LDA gives 1T-titanium disulfide a volume of the conventional unit cell of 51.78 Å³ and a number of atoms in the cell of 3.
r2SCAN gives AuIn7Sr2 [P4mm] a volume of the conventional unit cell (Z = 1) of 276.0 Å³.
PBEsol predicts that CsCuCdS2 [Cmme] has a volume of the conventional unit cell (Z = 4) of 519.9 Å³.
r²SCAN+rVV10 predicts that CsCuZnS2 [I-4m2] has a volume of the conventional unit cell (Z = 2) of 218.9 Å³.
PET-OMat-S (machine-learned potential) gives CoGe4Ir2Pd [Pm] a volume of the conventional unit cell (8 atoms) of 124.1 Å³.
r2SCAN predicts that Ru3Si [Pnma] has a volume of the conventional unit cell (16 atoms) of 212.5 Å³.
HSE06+D3 gives SeO2 (selenium dioxide) [Pmc2_1] a volume of the conventional unit cell (12 atoms) of 178.3 Å³.
PET-OMAD-S (machine-learned potential) predicts that Br3InSn [R-3] has a volume of the conventional unit cell (hexagonal axes, Z = 6) of 1097 Å³.
PET-OMat-S+D3(BJ) (machine-learned potential) predicts that CdKNaS4Sn [I-4] has a volume of the conventional unit cell of 416.1 Å³, a number of atoms in the cell of 16 and a volume per atom of 26.00 Å³.
PBEsol predicts that Mg4SbSn [P4/mmm] has a volume of the conventional unit cell of 156.2 Å³, a number of atoms in the cell of 6 and a volume per atom of 26.04 Å³.
HSE06 gives fergusonite LuNbO4 [C2/c] a volume of the conventional unit cell (24 atoms) of 285.2 Å³.
PBE+SOC gives S (sulfur) [P3_121] a volume of the conventional unit cell of 104.3 Å³, a number of atoms in the cell of 3 and a volume per atom of 34.76 Å³.
r²SCAN+rVV10 gives NbSe4Zr [P2/m] a volume of the conventional unit cell of 141.8 Å³ and a number of formula units Z of 1.
r2SCAN gives CoIr2 [P-3m1] a volume of the conventional unit cell of 39.84 Å³ and a number of formula units Z of 1.
r²SCAN+D3(BJ) predicts that HgInTeI [P3m1] has a volume of the conventional unit cell (4 atoms) of 147.1 Å³ and a volume per atom of 36.77 Å³.
PBE predicts that K2NaCrF6 [Fm-3m] has a volume of the conventional unit cell (Z = 4) of 594.4 Å³.
PBEsol gives beta-sodium disulfide [P6_3/mmc] a volume of the conventional unit cell of 173.9 Å³ and a number of atoms in the cell of 8.
PET-OMat-S (machine-learned potential) gives Al2InP3 [Cmc2_1] a volume of the conventional unit cell of 539.9 Å³ and a number of formula units Z of 4.
r2SCAN gives AgZr4 [I4/mmm] a volume of the conventional unit cell (10 atoms) of 219.5 Å³.
r2SCAN predicts that cubic silver oxide [Pn-3m] has a volume of the conventional unit cell (6 atoms) of 107.4 Å³.
PET-OMat-S (machine-learned potential) gives In2Ga4As5Sb [P3m1] a volume of the conventional unit cell (Z = 1) of 321.1 Å³.
r²SCAN+rVV10 predicts that infinite-layer SrCuO2 [P4/mmm] has a volume of the conventional unit cell of 52.00 Å³ and a number of atoms in the cell of 4.
LDA gives CrMo2NPd [P4/mmm] a volume of the conventional unit cell (5 atoms) of 61.30 Å³.
HSE06+D3 predicts that NaNdO6Ti2 [Pmn2_1] has a volume of the conventional unit cell of 219.2 Å³, a number of formula units Z of 2 and a volume per atom of 10.96 Å³.
rev-vdW-DF2 gives TaRe2S4Se2 [P3m1] a volume of the conventional unit cell (Z = 1) of 180.3 Å³.
r²SCAN+rVV10 predicts that AsAuFe2 [Pnma] has a volume of the conventional unit cell of 707.5 Å³ and a number of atoms in the cell of 48.
r2SCAN predicts that CoCu8Ni3 [P-3m1] has a volume of the conventional unit cell (Z = 1) of 133.7 Å³.
HSE06+D3 gives OSnU [P4/nmm] a volume of the conventional unit cell of 120.8 Å³ and a number of atoms in the cell of 6.
PBE predicts that B2 AlIr [Pm-3m] has a volume of the conventional unit cell (Z = 1) of 27.42 Å³.
PBEsol gives B20 CoSi [P213] a volume of the conventional unit cell of 84.40 Å³, a number of atoms in the cell of 8 and a volume per atom of 10.55 Å³.
r2SCAN predicts that Cu2GeMgSe3Te [Cm] has a volume of the conventional unit cell of 383.0 Å³ and a number of atoms in the cell of 16.
SCAN gives L12 Pd3Ti [Pm-3m] a volume of the conventional unit cell (4 atoms) of 58.43 Å³.